| Compound | Space group | Functional | Result |
|---|---|---|---|
| hexagonal BeO(11-20)/cubic RuSi(110) heterojunction | - | r2SCAN+rVV10 with HSE06 band edges | valence band discontinuity ΔEv (positive if higher in BeO) -4.92 eV; conduction band discontinuity ΔEc (positive if higher in BeO) 3.98 eV |
| Zr2AuGa | P4/mmm | r2SCAN | EFG tensor eigenvalue Vzz for Zr 1.66 ×10²¹ V/m²; η of the EFG at Zr 0.00; Zr NQCC (absolute value) 7.08 MHz; frequency of the uppermost Zr NQR line 2.12 MHz; EFG tensor eigenvalue Vzz for Ga -9.32 ×10²¹ V/m²; η of the EFG at Ga 0.00 |
| cubic NaCl(110)/tetragonal Ga2AsP(112) [zincblende (110)] heterojunction, coincidence cell 3 | - | r2SCAN+rVV10 with HSE06 band edges | valence band discontinuity ΔEv (positive if higher in NaCl) -3.88 eV; conduction band discontinuity ΔEc (positive if higher in NaCl) 1.05 eV |
| Hf3Bi | Cmcm, orthorhombic | r2SCAN | absorptive part of the interband relative permittivity at 0.5 eV 51; absorptive part of the interband relative permittivity at 0.75 eV 37; absorptive part of the interband relative permittivity at 1 eV 32; absorptive part of the interband relative permittivity at 1.25 eV 27; absorptive part of the interband relative permittivity at 1.5 eV 24; absorptive part of the interband relative permittivity at 2 eV 22 |